Q: What does DFT-r2SCAN give for BaAu3As (I4mm)?
A: The Ba 5d contribution to N(E_F) in states per eV per Ba atom is 0.45, the Au 5d contribution to N(E_F) in states per eV per Au atom is 0.063, the As 4s contribution to N(E_F) in states per eV per As atom is 0.051 and the As 4p contribution to N(E_F) in states per eV per As atom is 0.35.

Q: What does DFT-r2SCAN give for ScZrB24 (R-3m)?
A: The Sc 3d contribution to N(E_F) in states per eV per Sc atom is 0.34, the Zr 4d contribution to N(E_F) in states per eV per Zr atom is 0.35 and the B 2p contribution to N(E_F) in states per eV per B atom is 0.064.

Task: estimate the DFT-r2SCAN result for SrIrCuAl5 (Imm2).
Answer: Sr 4d contribution to N(E_F) in states per eV per Sr atom 0.25, Ir 5d contribution to N(E_F) in states per eV per Ir atom 0.35, Cu 3d contribution to N(E_F) in states per eV per Cu atom 0.051 and Al 3p contribution to N(E_F) in states per eV per Al atom 0.22

Task: estimate the DFT-r2SCAN result for Ta3Ru4 (Pnma).
Answer: Ta 5d contribution to N(E_F) in states per eV per Ta atom 0.36 and Ru 4d contribution to N(E_F) in states per eV per Ru atom 0.58

Task: estimate the DFT-r2SCAN result for LiCaGe (Pnma).
Answer: Ca 3d contribution to N(E_F) in states per eV per Ca atom 0.45, Ge 4s contribution to N(E_F) in states per eV per Ge atom 0.013 and Ge 4p contribution to N(E_F) in states per eV per Ge atom 1.19

Q: What does DFT-r2SCAN give for Sr2PtSn3 (Fmmm)?
A: The Sr 4d contribution to N(E_F) in states per eV per Sr atom is 0.34, the Pt 5d contribution to N(E_F) in states per eV per Pt atom is 0.27, the Sn 5s contribution to N(E_F) in states per eV per Sn atom is 0.011 and the Sn 5p contribution to N(E_F) in states per eV per Sn atom is 0.42.

Task: estimate the DFT-r2SCAN result for Mo2Mn6P3 (Pmmn).
Answer: Mo 4d contribution to N(E_F) in states per eV per Mo atom 0.77, Mn 3d contribution to N(E_F) in states per eV per Mn atom 0.64 and P 3p contribution to N(E_F) in states per eV per P atom 0.12

Q: What does DFT-r2SCAN give for Ni2RhGa3 (P4/mmm)?
A: The Ni 3d contribution to N(E_F) in states per eV per Ni atom is 0.46, the Rh 4d contribution to N(E_F) in states per eV per Rh atom is 0.30, the Ga 4s contribution to N(E_F) in states per eV per Ga atom is 0.035 and the Ga 4p contribution to N(E_F) in states per eV per Ga atom is 0.19.

Q: What does DFT-r2SCAN give for Fe2Rh3Ir3 (Pmmm)?
A: The Fe 3d contribution to N(E_F) in states per eV per Fe atom is 0.56, the Rh 4d contribution to N(E_F) in states per eV per Rh atom is 0.80 and the Ir 5d contribution to N(E_F) in states per eV per Ir atom is 0.82.

Task: estimate the r²SCAN+rVV10 result for Pt2Bi3 (R-3c).
Answer: Pt 5d contribution to N(E_F) in states per eV per Pt atom 0.27, Bi 6s contribution to N(E_F) in states per eV per Bi atom 0.054 and Bi 6p contribution to N(E_F) in states per eV per Bi atom 0.42

Q: What does r²SCAN+rVV10 give for K4Y3MnTe8 (R-3m)?
A: The Y 4d contribution to N(E_F) in states per eV per Y atom is 0.059, the Mn 3d contribution to N(E_F) in states per eV per Mn atom is 0.40, the Te 5s contribution to N(E_F) in states per eV per Te atom is 0.005 and the Te 5p contribution to N(E_F) in states per eV per Te atom is 0.37.

Task: estimate the DFT-r2SCAN result for HfTaMo (I4mm).
Answer: Hf 5d contribution to N(E_F) in states per eV per Hf atom 0.99, Ta 5d contribution to N(E_F) in states per eV per Ta atom 1.02 and Mo 4d contribution to N(E_F) in states per eV per Mo atom 1.15

Q: What does DFT-r2SCAN give for Pd2Sb (Cmc2_1)?
A: The Pd 4d contribution to N(E_F) in states per eV per Pd atom is 0.15, the Sb 5s contribution to N(E_F) in states per eV per Sb atom is 0.054 and the Sb 5p contribution to N(E_F) in states per eV per Sb atom is 0.28.

Q: What does DFT-r2SCAN give for HfTi2Pt9 (P4/mmm)?
A: The Hf 5d contribution to N(E_F) in states per eV per Hf atom is 0.085, the Ti 3d contribution to N(E_F) in states per eV per Ti atom is 0.53 and the Pt 5d contribution to N(E_F) in states per eV per Pt atom is 0.055.

Q: What does DFT-r2SCAN give for Sc3NiSi3 (C2/m)?
A: The Sc 3d contribution to N(E_F) in states per eV per Sc atom is 0.66, the Ni 3d contribution to N(E_F) in states per eV per Ni atom is 0.44 and the Si 3p contribution to N(E_F) in states per eV per Si atom is 0.20.

Q: What does DFT-r2SCAN give for Sc2ZrIr3 (P4/mmm)?
A: The Sc 3d contribution to N(E_F) in states per eV per Sc atom is 0.20, the Zr 4d contribution to N(E_F) in states per eV per Zr atom is 0.73 and the Ir 5d contribution to N(E_F) in states per eV per Ir atom is 0.27.